First-principles data

DFT-r2SCAN predicts that Ruddlesden–Popper Sr3Ti2O7 in I4/mmm has a percent change of axes for 1 percent of volume (a) of 0.33 and a percent change of axes for 1 percent of volume (c) of 0.35. r2SCAN+U gives MgMn2O4 in I41/amd (remark: In frozen waves, with the same functional and other k-points, the mode nearest to the one at 191 cm⁻¹ lies at 202, so that frequency is doubtful) a percent change of axes for 1 percent of volume (a) of 0.22 and a percent change of axes for 1 percent of volume (c) of 0.55. DFT-r2SCAN gives BiTi<sub>8</sub>O<sub>7</sub> in Cmmm a percent change of axes for 1 percent of volume (a) of 0.27, a percent change of axes for 1 percent of volume (b) of 0.35 and a percent change of axes for 1 percent of volume (c) of 0.38. DFT-r2SCAN gives Ba<sub>2</sub>MgB<sub>6</sub>O<sub>12</sub> in R-3 a percent change of axes for 1 percent of volume (a) of 0.19 and a percent change of axes for 1 percent of volume (c) of 0.63.